DFT results

## LiBaAs (P-6m2), at p = 1 GPa
PBEsol results
electron effective mass: 0.12 m0

## CaTiN2 (P4/nmm)
r2SCAN results
electron effective mass: 0.35 m0

## CuGaSiO4 (Cc), (001) biaxial strain, ε = -1%
r2SCAN results
electron effective mass: 1.05 m0

## Ga4AlSbP4 (Cm)
r2SCAN results
electron effective mass: 0.35 m0

## InCl (Cmcm)
HSE06 with spin-orbit coupling where it matters results
electron effective mass: 0.28 m0

## NbS2Cl2 (C2/m)
r2SCAN+rVV10 results
electron effective mass: 2.05 m0

## HfSiC2 (P3m1), uniaxial strain ε = +3% along [1-100]
LDA results
electron effective mass: 0.31 m0

## InGa2N3 (Cmc21)
r2SCAN results
electron effective mass: 0.14 m0